| Compound | Symmetry | Case | Theory | Remark | Lowest stable charge [e] |
|---|---|---|---|---|---|
| rutile SnO2 | P42/mnm | Al on Sn's site next to In on Sn's site | HSE06 | shallow levels aren't counted | -2 |